With r2SCAN with HSE06 band edges, we obtain for niobium incorporated on the molybdenum sublattice in Sr₃MoO₆ (strontium molybdenum oxide) in P2₁/c a unpaired electrons (charge +1) of 0.00, a unpaired electrons (charge 0) of 1 and a unpaired electrons (charge -1) of 0.00. Calculations on potassium incorporated on the barium sublattice in orthorhombic BaSiO₃ with r2SCAN with HSE06 band edges (remark: further charges may be stable) yield a unpaired electrons (charge 0) of 1 and a unpaired electrons (charge -1) of 0.00. With r2SCAN with HSE06 band edges, we obtain for the potassium self-interstitial in KBePO₄ in Pna2₁ (remark: further charges may be stable) a unpaired electrons (charge +1) of 0.00 and a unpaired electrons (charge 0) of 1. With r2SCAN with HSE06 band edges, we obtain for a sulfur vacancy in Cu₂ZnSiTe₂S₂ in C2 a unpaired electrons (charge 0) of 0.00, a unpaired electrons (charge -1) of 1 and a unpaired electrons (charge -2) of 0.00. With r2SCAN+rVV10 with HSE06 band edges, we obtain for magnesium incorporated on the gallium sublattice in AgCd₂GaSe₄ (silver cadmium gallium selenide) in I4̄2m (remark: further charges may be stable) a unpaired electrons (charge 0) of 1 and a unpaired electrons (charge -1) of 0.00. Calculations on Cu vacancy in SrCu2O2 in I41/amd with r2SCAN with HSE06 band edges (remark: further charges may be stable) yield a unpaired electrons (charge 0) of 1 and a unpaired electrons (charge -1) of 0.00. With r2SCAN with HSE06 band edges, we obtain for Ta on Al's site in α-Al2O3 in R-3c a unpaired electrons (charge +2) of 0.00, a unpaired electrons (charge +1) of 1, a unpaired electrons (charge 0) of 2, a unpaired electrons (charge -1) of 3 and a unpaired electrons (charge -2) of 2. Calculations on a selenium antisite on the zinc site in ordered Cd₀.₅Zn₀.₅Se in I4̄2d with r2SCAN+rVV10 with HSE06 band edges yield a unpaired electrons (charge +2) of 0.00, a unpaired electrons (charge +1) of 1, a unpaired electrons (charge 0) of 0.00, a unpaired electrons (charge -1) of 1 and a unpaired electrons (charge -2) of 0.00. Calculations on indium incorporated on the cadmium sublattice in ordered Mg₀.₄Cd₀.₆Te₀.₂S₀.₈ in I4̄m2 (site multiplicity 4, Wyckoff letter e, coordinates 0 0 0.19) with r2SCAN+rVV10 with HSE06 band edges (remark: further charges may be stable) yield a unpaired electrons (charge +1) of 0.00 and a unpaired electrons (charge 0) of 1. With r2SCAN with HSE06 band edges, we obtain for rhodium incorporated on the zinc sublattice in wurtzite ZnO in P6₃mc a unpaired electrons (charge +3) of 0.00, a unpaired electrons (charge +2) of 1, a unpaired electrons (charge +1) of 2 and a unpaired electrons (charge 0) of 3. With r2SCAN+rVV10 with HSE06 band edges, we obtain for an antimony antisite on the gallium site in CuAu-ordered GaSb₀.₅As₀.₅ (remark: further charges may be stable) a unpaired electrons (charge +2) of 0.00, a unpaired electrons (charge +1) of 1 and a unpaired electrons (charge 0) of 0.00. With r2SCAN+rVV10 with HSE06 band edges, we obtain for carbon incorporated on the bismuth sublattice in Ba₂MgBiSb (barium magnesium bismuth antimonide) in Cmc2₁ a unpaired electrons (charge 0) of 1 and a unpaired electrons (charge -1) of 0.00. With r2SCAN with HSE06 band edges, we obtain for a phosphorus antisite on the tin site in chalcopyrite BeSnP₂ a unpaired electrons (charge +1) of 0.00 and a unpaired electrons (charge 0) of 1. With r2SCAN with HSE06 band edges, we obtain for manganese incorporated on the copper sublattice in Sr₂CuGaO₃S in P4/nmm (remark: further charges may be stable) a unpaired electrons (charge +1) of 5. With r2SCAN with HSE06 band edges, we obtain for lithium incorporated on the magnesium sublattice in MgZn₂(AsO₄)₂ in P2₁/c (remark: further charges may be stable) a unpaired electrons (charge 0) of 1 and a unpaired electrons (charge -1) of 0.00. With r2SCAN with HSE06 band edges, we obtain for O vacancy in BaZn(CO3)F2 in P63/m (remark: further charges may be stable) a unpaired electrons (charge +2) of 0.00, a unpaired electrons (charge 0) of 0.00, a unpaired electrons (charge -1) of 1 and a unpaired electrons (charge -2) of 0.00. With r2SCAN with HSE06 band edges, we obtain for lithium incorporated on the magnesium sublattice in Mg₃TeO₆ in R3̄ a unpaired electrons (charge +2) of 1, a unpaired electrons (charge +1) of 0.00, a unpaired electrons (charge 0) of 1 and a unpaired electrons (charge -1) of 0.00. Calculations on lanthanum incorporated on the barium sublattice in BaY₄Si₅O₁₇ in P2₁/m with r2SCAN with HSE06 band edges yield a unpaired electrons (charge +1) of 0.00 and a unpaired electrons (charge 0) of 1. Calculations on Al on Ti's site in brookite TiO2 in Pbca with r2SCAN with HSE06 band edges yield a unpaired electrons (charge +2) of 1, a unpaired electrons (charge +1) of 0.00 and a unpaired electrons (charge -1) of 0.00. With r2SCAN with HSE06 band edges, we obtain for a calcium vacancy in CaGa₂Se₄ (calcium gallium selenide) in Fddd (crystallographic site 8b, atomic coordinates (0.12, 0.12, 0.62)) a unpaired electrons (charge +2) of 0.00, a unpaired electrons (charge 0) of 0.00, a unpaired electrons (charge -1) of 1 and a unpaired electrons (charge -2) of 0.00. Calculations on oxygen incorporated on the nitrogen sublattice in YWN₃ (yttrium tungsten nitride) in C2/c (Wyckoff position 8f (0.13, 0.24, 0.15)) with r2SCAN with HSE06 band edges (remark: further charges may be stable) yield a unpaired electrons (charge +1) of 0.00 and a unpaired electrons (charge 0) of 1. Calculations on an oxygen vacancy in Y(SeO₃)F in P2₁/m (site multiplicity 2, Wyckoff letter e, coordinates 0.08 0.25 0.48) with r2SCAN with HSE06 band edges (remark: further charges may be stable) yield a unpaired electrons (charge +2) of 0.00, a unpaired electrons (charge +1) of 1 and a unpaired electrons (charge 0) of 0.00. Calculations on a barium antisite on the lanthanum site in BaLa₂O₄ (barium lanthanum oxide) in Fd3̄m with r2SCAN with HSE06 band edges (remark: further charges may be stable) yield a unpaired electrons (charge 0) of 1 and a unpaired electrons (charge -1) of 0.00. Calculations on S on P's site in Ca5P8 in C2/m (site 4i at 0.28 0 0.74) with r2SCAN with HSE06 band edges yield a unpaired electrons (charge +1) of 0.00, a unpaired electrons (charge 0) of 1 and a unpaired electrons (charge -1) of 0.00. Calculations on lithium incorporated on the strontium sublattice in Sr₃B₂S₆ in C2/c (site multiplicity 4, Wyckoff letter e, coordinates 0 0.02 0.25) with r2SCAN with HSE06 band edges yield a unpaired electrons (charge +1) of 0.00, a unpaired electrons (charge 0) of 1 and a unpaired electrons (charge -1) of 0.00. Calculations on chromium incorporated on the yttrium sublattice in YPS₄ in I4₁/acd (8a site at (0, 0.25, 0.38)) with r2SCAN with HSE06 band edges (remark: further charges may be stable) yield a unpaired electrons (charge 0) of 3, a unpaired electrons (charge -1) of 4 and a unpaired electrons (charge -3) of 4. Calculations on molybdenum incorporated on the vanadium sublattice in BiZn₂VO₆ (bismuth zinc vanadium oxide) in P1̄ with r2SCAN with HSE06 band edges yield a unpaired electrons (charge +1) of 0.00 and a unpaired electrons (charge 0) of 1. Calculations on Li on Ca's site in Li4CaB10O16(OH)4 in Pnc2 with r2SCAN with HSE06 band edges (remark: further charges may be stable) yield a unpaired electrons (charge 0) of 1 and a unpaired electrons (charge -1) of 0.00. With r2SCAN with HSE06 band edges, we obtain for interstitial Li in AuOF in R-3 (remark: further charges may be stable) a unpaired electrons (charge +1) of 0.00 and a unpaired electrons (charge 0) of 1. Calculations on tin incorporated on the indium sublattice in Zn₃In₂Se₆ (zinc indium selenide) in R3 (3a site at (0, 0, 0.5)) with r2SCAN+rVV10 with HSE06 band edges (remark: further charges may be stable) yield a unpaired electrons (charge +1) of 0.00 and a unpaired electrons (charge 0) of 1. With r2SCAN with HSE06 band edges, we obtain for F on O's site in Sr2CaWO6 in P21/c (site 4e at 0.27 0.73 0.45) (remark: further charges may be stable) a unpaired electrons (charge +1) of 0.00 and a unpaired electrons (charge 0) of 1.